Simulation summary

C2H9Ag2N2S3Sb (Pc) / r2SCAN and r2SCAN+rVV10 (remark: signs depend on the cell's orientation) / purely electronic Pockels coefficient r11 -0.42 pm/V / purely electronic Pockels coefficient r31 0.85 pm/V / purely electronic Pockels coefficient r53 0.84 pm/V / purely electronic Pockels coefficient r62 -0.07 pm/V / purely electronic Pockels coefficient r13 -0.78 pm/V / purely electronic Pockels coefficient r51 -0.73 pm/V
beta-NaFeO2-type LiGaSe2 / r²SCAN (remark: signs depend on the cell's orientation) / purely electronic Pockels coefficient r33 -2.75 pm/V / purely electronic Pockels coefficient r23 1.18 pm/V / purely electronic Pockels coefficient r51 1.22 pm/V / purely electronic Pockels coefficient r42 1.12 pm/V / purely electronic Pockels coefficient r13 1.22 pm/V
SrGeSe2 (Pmc21) / r2SCAN and r2SCAN+rVV10 (remark: signs depend on the cell's orientation) / purely electronic Pockels coefficient r51 2.74 pm/V / purely electronic Pockels coefficient r33 1.57 pm/V / purely electronic Pockels coefficient r13 1.62 pm/V / purely electronic Pockels coefficient r42 0.34 pm/V / purely electronic Pockels coefficient r23 0.30 pm/V
Ca3GeSe4 (#25) / r2SCAN and r2SCAN+rVV10 (remark: signs depend on the cell's orientation) / purely electronic Pockels coefficient r51 12.2 pm/V / purely electronic Pockels coefficient r33 4.19 pm/V / purely electronic Pockels coefficient r13 10.1 pm/V / purely electronic Pockels coefficient r42 0.60 pm/V / purely electronic Pockels coefficient r23 0.67 pm/V
Cu2ZnTiS4 (#121) / r²SCAN (remark: signs depend on the cell's orientation) / purely electronic Pockels coefficient r41 2.56 pm/V / purely electronic Pockels coefficient r63 2.97 pm/V
ZnGaAlTe4 (#82) / r2SCAN and r2SCAN+rVV10 (remark: signs depend on the cell's orientation) / purely electronic Pockels coefficient r41 -4.16 pm/V / purely electronic Pockels coefficient r63 -4.21 pm/V / purely electronic Pockels coefficient r51 0.49 pm/V / purely electronic Pockels coefficient r13 0.49 pm/V
Ca2TaN3 (#36) / r²SCAN (remark: signs depend on the cell's orientation) / purely electronic Pockels coefficient r23 -0.54 pm/V / purely electronic Pockels coefficient r42 -0.52 pm/V / purely electronic Pockels coefficient r33 1.31 pm/V / purely electronic Pockels coefficient r13 -0.17 pm/V / purely electronic Pockels coefficient r51 -0.16 pm/V
CaBr2·6H2O (#150) / r2SCAN and r2SCAN+rVV10 (remark: signs depend on the cell's orientation) / purely electronic Pockels coefficient r41 0.00 pm/V / purely electronic Pockels coefficient r11 -0.14 pm/V
BaSrNF (R3m) / r²SCAN (remark: signs depend on the cell's orientation) / purely electronic Pockels coefficient r22 6.89 pm/V / purely electronic Pockels coefficient r13 3.88 pm/V / purely electronic Pockels coefficient r51 5.31 pm/V / purely electronic Pockels coefficient r33 0.56 pm/V
GaAlTe2 (#187) / r2SCAN and r2SCAN+rVV10 (remark: signs depend on the cell's orientation) / purely electronic Pockels coefficient r22 2.28 pm/V
BaIn(BF4)F2 (P1) / r²SCAN (remark: signs depend on the cell's orientation) / purely electronic Pockels coefficient r33 -2.44 pm/V / purely electronic Pockels coefficient r21 -0.08 pm/V / purely electronic Pockels coefficient r31 0.48 pm/V / purely electronic Pockels coefficient r32 -0.27 pm/V / purely electronic Pockels coefficient r22 -0.08 pm/V / purely electronic Pockels coefficient r12 -0.09 pm/V
CuBC4N4 (#215) / r²SCAN (remark: signs depend on the cell's orientation) / purely electronic Pockels coefficient r41 8.33 pm/V
InNbTeO5(TeO3) (#29) / r²SCAN (remark: signs depend on the cell's orientation) / purely electronic Pockels coefficient r33 -0.74 pm/V / purely electronic Pockels coefficient r42 -0.56 pm/V / purely electronic Pockels coefficient r23 -0.61 pm/V / purely electronic Pockels coefficient r51 -0.46 pm/V / purely electronic Pockels coefficient r13 -0.45 pm/V
Ca4Mg4Fe3H22 (#215) / r²SCAN (remark: signs depend on the cell's orientation) / purely electronic Pockels coefficient r41 0.79 pm/V
SrGaGeH (P3m1) / r²SCAN (remark: signs depend on the cell's orientation) / purely electronic Pockels coefficient r33 -3.51 pm/V / purely electronic Pockels coefficient r13 -0.68 pm/V / purely electronic Pockels coefficient r51 -1.03 pm/V / purely electronic Pockels coefficient r22 -0.73 pm/V
Cu2CdSiSeS3 (Cm) / r²SCAN (remark: signs depend on the cell's orientation) / purely electronic Pockels coefficient r51 -1.05 pm/V / purely electronic Pockels coefficient r13 -1.05 pm/V / purely electronic Pockels coefficient r42 0.22 pm/V / purely electronic Pockels coefficient r23 0.23 pm/V / purely electronic Pockels coefficient r11 -0.38 pm/V / purely electronic Pockels coefficient r33 -0.63 pm/V
GaP3O9 (#9) / r²SCAN (remark: signs depend on the cell's orientation) / purely electronic Pockels coefficient r23 0.34 pm/V / purely electronic Pockels coefficient r42 0.34 pm/V / purely electronic Pockels coefficient r21 0.06 pm/V / purely electronic Pockels coefficient r11 0.12 pm/V / purely electronic Pockels coefficient r33 -0.21 pm/V / purely electronic Pockels coefficient r51 -0.07 pm/V
GaSe2 (P1) / r2SCAN and r2SCAN+rVV10 (remark: signs depend on the cell's orientation) / purely electronic Pockels coefficient r22 3.36 pm/V / purely electronic Pockels coefficient r23 -1.69 pm/V / purely electronic Pockels coefficient r11 6.39 pm/V / purely electronic Pockels coefficient r43 2.79 pm/V / purely electronic Pockels coefficient r62 3.32 pm/V / purely electronic Pockels coefficient r13 -2.58 pm/V